DFT results

When tetragonal SrCa2NP (space group P4/mmm) is calculated with GAM, the conventional cell volume (5 atoms) is 116.9 Å³.

When triclinic H5P3O10 (space group P1) is calculated with r2SCAN+rVV10, the volume of the conventional unit cell (18 atoms) is 178.6 Å³.

When hexagonal PrAg2Al3 (space group P6/mmm) is calculated with GGA-PBEsol, the conventional cell volume is 114.5 Å³ and the number of formula units Z is 1.

We ran GGA-PBE on trigonal Rb3Ta2NbO9 (space group P-3m1) and found that its unit cell volume (15 atoms) is 202.2 Å³.

We ran rev-vdW-DF2 on hexagonal RbAs4N3O6 (space group P6/mmm) and found that its unit-cell volume (14 atoms) is 233.7 Å³.

We ran HSE06+D3 on Bi2In2Te3S3 (space group Pm) and found that its volume of the conventional unit cell is 290.8 Å³ and its number of formula units Z is 1.

When Cs2K4IBr5 (space group Cmmm) is calculated with PET-OMat-S (machine-learned potential), the conventional cell volume is 1078 Å³ and the number of formula units Z is 2.

We ran r2SCAN+rVV10 on monoclinic Nb3P4 (space group C2) and found that its volume of the unit cell is 250.9 Å³, its number of atoms in the cell is 14 and its volume per atom is 17.92 Å³.

We ran r2SCAN+D4 on monoclinic P2S8 (space group Cc) and found that its unit cell volume (40 atoms) is 976.0 Å³.

When hexagonal TaVN2 (space group P-6m2) is calculated with GGA-PBE, the volume of the unit cell (Z = 1) is 39.66 Å³.

We ran PET-OMat-S (machine-learned potential) on orthorhombic RuNiGaAl (space group Pmmm) and found that its unit-cell volume is 51.84 Å³ and its number of atoms in the cell is 4.

When tetragonal ZnAu2I4 (space group I-42m) is calculated with r2SCAN+rVV10, the cell volume V (Z = 2) is 474.3 Å³.

We ran r²SCAN on Pd4C (space group Pm-3m) and found that its unit cell volume (Z = 1) is 68.88 Å³ and its volume per atom is 13.78 Å³.

We ran r²SCAN on monoclinic Ir2Si (space group P2/m) and found that its volume of the unit cell (Z = 2) is 81.00 Å³.

We ran HSE12s on tetragonal LuSc3Zn2In2 (space group I4mm) and found that its unit cell volume (16 atoms) is 342.3 Å³.

When tetragonal TiV4C (space group I4/mmm) is calculated with r²SCAN, the unit cell volume (12 atoms) is 154.2 Å³.

When tetragonal Bi2Sb4O8BrCl (space group I4/mmm) is calculated with r²SCAN, the volume of the unit cell (32 atoms) is 533.9 Å³ and the volume per atom is 16.68 Å³.

When orthorhombic LaRu2GeN (space group Cmcm) is calculated with r²SCAN, the unit cell volume (Z = 4) is 325.7 Å³.

We ran MACE-MPA-0 (machine-learned potential) on Sr3GaO (space group Pm-3m) and found that its cell volume (5 atoms) is 135.3 Å³.

When PbCdSn2Se4 (space group Pmmm) is calculated with LAK, the unit cell volume (8 atoms) is 229.6 Å³.

When tetragonal AgCu7Ir8Re8S32 (space group I-42m) is calculated with HSE06, the volume of the conventional unit cell (112 atoms) is 1888 Å³ and the volume per atom is 16.86 Å³.

When monoclinic Co2Pd3Ni3Ge8 (space group Pm) is calculated with GGA-PBE, the volume of the conventional unit cell is 234.9 Å³, the number of atoms in the cell is 16 and the volume per atom is 14.68 Å³.

When orthorhombic Hf2AlN (space group Immm) is calculated with GGA-PBEsol, the unit-cell volume (Z = 2) is 124.0 Å³ and the volume per atom is 15.50 Å³.

When orthorhombic ZrPdSn (space group Pnma) is calculated with GGA-PBEsol, the volume of the unit cell (Z = 4) is 230.6 Å³.

When monoclinic BiSbN2F2 (space group C2/c) is calculated with PBE+D3(BJ), the conventional cell volume is 358.5 Å³, the number of atoms in the cell is 24 and the volume per atom is 14.94 Å³.

When tetragonal CeMnCuGe2 (space group I-4m2) is calculated with MACE-MPA-0 (machine-learned potential), the unit cell volume (10 atoms) is 181.1 Å³.

When tetragonal CdIn2SnAs4 (space group I-42m) is calculated with r2SCAN+rVV10, the unit cell volume is 449.0 Å³ and the number of atoms in the cell is 16.

We ran PET-MAD-S 1.6 (machine-learned potential) on tetragonal HfTiS4 (space group P-4m2) and found that its unit-cell volume is 118.6 Å³, its number of formula units Z is 1 and its volume per atom is 19.76 Å³.

When orthorhombic Sc3Hf2TaPt6 (space group Cmmm) is calculated with r2SCAN+rVV10, the unit-cell volume (24 atoms) is 421.7 Å³ and the volume per atom is 17.57 Å³.

We ran GGA-PBEsol on B1 vanadium carbide and found that its unit cell volume is 69.91 Å³ and its number of formula units Z is 4.

We ran MACE-MPA-0 (machine-learned potential) on tetragonal HfZr3N4 (space group I4/mmm) and found that its conventional cell volume (16 atoms) is 193.5 Å³.

We ran r²SCAN on BeInAlSeS3 (space group P1) and found that its unit cell volume (Z = 1) is 152.6 Å³.